Simulation summary

Crystal, Space group, Theory, Calculated VBM–CBM gap [eV]
Ga2FeGeO6, "C2/c, no. 15", DFT-HSE06, 1.4